[HSE12s] BaYFe2O5 in P4/mmm (remark: not the ground state): cell volume V (9 atoms) = 113.9 Å³, volume per atom = 12.65 Å³
[PBE] PdPtCo2 in Pmmm: cell volume V = 53.61 Å³, number of formula units Z = 1, volume per atom = 13.40 Å³
[PBEsol] BiZn5Ba4 in C2/m: cell volume V (Z = 2) = 583.4 Å³
[BEEF-vdW] alpha-arsenic telluride: cell volume V (Z = 4) = 634.8 Å³, volume per atom = 31.74 Å³
[r²SCAN+rVV10] Sn2SeS3 in Pm: cell volume V = 143.5 Å³, number of formula units Z = 1, volume per atom = 23.92 Å³
[PBEsol] Ga3O4 in Fd-3m: cell volume V = 616.5 Å³, number of atoms in the cell = 56
[PBEsol] Zn3Cd3Te4Se2 in Cm: cell volume V (24 atoms) = 693.8 Å³
[MACE-MPA-0 (machine-learned potential)] Ga3Ge2 in R-3m (remark: doubtful: it relaxed to a cell whose proportions differ from the given one's by over 8%): cell volume V (hexagonal axes, 15 atoms) = 298.8 Å³
[SCAN+rVV10] CsTiTeSe in Cc: cell volume V (16 atoms) = 606.4 Å³, volume per atom = 37.90 Å³
[r2SCAN] Li2O2 (lithium peroxide) in Cmce: cell volume V = 136.6 Å³, number of formula units Z = 4
[SOGGA] Sr2Pd4As3Sb in P-4m2: cell volume V (10 atoms) = 200.0 Å³
[PET-OMAD-S (machine-learned potential)] ZnMg in R-3m: cell volume V (hexagonal axes) = 106.5 Å³, number of formula units Z = 3
[r2SCAN] VNb2Si2 in P4/mbm: cell volume V = 149.7 Å³, number of formula units Z = 2
[r2SCAN] AuTa3 in P4/mmm: cell volume V = 71.18 Å³, number of atoms in the cell = 4, volume per atom = 17.80 Å³
[CHGNet 0.3.0 (machine-learned potential)] Cu2Se (copper(I) selenide) in Pn-3m: cell volume V (Z = 2) = 149.0 Å³
[PBEsol] NbNi2Si2 in I4/mmm: cell volume V (10 atoms) = 126.6 Å³
[PBEsol] YBaSi4 in P6/mmm: cell volume V (12 atoms) = 255.8 Å³
[mBEEF] Al2Ga3N5 in I-4m2: cell volume V = 218.0 Å³, number of formula units Z = 2
[r2SCAN] AlZn2CuTe4 in Aem2: cell volume V = 896.5 Å³, number of formula units Z = 4
[r2SCAN] Pr4As3Se in Cmmm: cell volume V (Z = 2) = 448.8 Å³
[PBEsol] MoCuSe4 in P-1: cell volume V = 231.5 Å³, number of formula units Z = 2
[r2SCAN] MgZr4Co5 in P4/mmm (remark: doubtful): cell volume V = 160.7 Å³, number of formula units Z = 1, volume per atom = 16.07 Å³
[PBEsol] Zr6CN5 in C2/m: cell volume V (Z = 2) = 287.3 Å³, volume per atom = 11.97 Å³
[PBEsol] InAl2As3 in Imm2: cell volume V = 294.1 Å³, number of formula units Z = 2